First-principles data

compound & space group & system & functional & remark & result \\
\hline
Y$_2$SrF$_8$ & P4/mmm & - & DFT (r2SCAN) & - & bulk modulus B 72 GPa \\
Au$_2$SiS$_3$ & Cmc2$_1$ & - & DFT (PBEsol) & - & atomic volume 23.1 Å³ per atom \\
TcCu$_2$KCl$_8$ & P$\bar{1}$ & - & r²SCAN+rVV10 & - & m$_e$* 12.00 m_e \\
divanadium carbide (V$_2$C) & P$\bar{3}$m1 & dilute Cu impurity & DFT (r2SCAN) & it replaces V; with a chemical potential of -0.28 eV for the replaced atom & solution enthalpy referenced to the pure solute element 2.37 eV \\
AgCu$_5$Si & P4/mmm & - & DFT (r2SCAN) & - & atomic volume 13.3 Å³ per atom \\
TaSi7C3Ge5 & R3m & - & r²SCAN+SOC & doubtful: it includes the strain energy of another functional's geometry & enthalpy of formation 0.31 eV per atom \\
amorphous La$_{0.6}$Hf$_{0.4}$O$_{1.7}$ & - & - & r²SCAN+rVV10 & a learned potential made the glass & mass density (ρ) 7.32 g/cc \\
H$_4$SnNCl$_3$ & R3 & at 3 GPa & HSE06+D3 & - & cell parameter a 7.178 Å; c-axis length 10.29 Å; calculated density 2.639 g/cc; average nearest-neighbour interatomic distance 1.592 Å; shortest Cl nearest-neighbour distance 2.178 Å; longest Cl–X distance (X = first-shell neighbor) 2.178 Å \\
infinite-layer NiLaO$_2$ & - & - & rVV10 & - & bulk modulus B 147 GPa \\
C$_3$H$_9$Cl$_3$MnN$_2$O$_2$ & Pca2$_1$ & - & r²SCAN+U+rVV10 & - & EFG tensor eigenvalue V$_{zz}$ for Mn 2.15 ×10²¹ V/m²; asymmetry parameter of the electric field gradient at Mn 0.64; unsigned quadrupole coupling constant (QCC) of Mn 17.2 MHz; highest Mn NQR frequency 4.82 MHz \\
lithium selenogallate (LiGaSe$_2$) & I$\bar{4}$2d & (101) facet & r²SCAN+rVV10 & - & specific surface energy 0.60 J/m2 \\
CdIn4As4S & R3m & holes & HSE06 + SOC & - & thermoelectric power at 900 K and a carrier density of 1e+18 cm⁻³ -104 μV K⁻¹; thermoelectric power at 900 K and a carrier density of 1e+19 cm⁻³ 298 μV K⁻¹; thermoelectric power at 900 K and a carrier density of 1e+20 cm⁻³ 181 μV K⁻¹; thermoelectric power at 900 K and a carrier density of 1e+21 cm⁻³ 81 μV K⁻¹ \\
Bi$_2$Al$_5$As$_2$Sb & R3m & - & hybrid DFT (HSE06) & - & atomic volume 27.6 Å³ per atom \\
AuBiTl$_2$Br$_6$ & P1 & - & r²SCAN+rVV10 & - & m$_h$* at 10° from [110] 0.70 m_e; m$_h$* at 13° from [101] 2.8 m_e; m$_h$* at 6° from [011] 4.1 m_e \\
PbAt$_2$ & C2/m & Br$_{\mathrm{At}}$, 1 in 24 & rVV10 & - & substitution energy E$_{sub}$ -0.67 eV \\
AuPd$_4$La & Cmmm & - & HSE12s+SOC & - & average DOS within approximately ±0.2 eV of the Fermi level 0.222 states/eV per atom \\